| Compound | Functional | Shortest distance across [Å] |
|---|---|---|
| P3221 SiO2(01-11) on Pbcm CaNb2O4(011) | r2SCAN+rVV10 | 1.63 |